First-principles data

With HSE06 hybrid DFT, we obtain for monoclinic ZnAgSO4F (C2/c, no. 15) an average distance from the Ag site to its 5 nearest neighbors of 2.501 Å.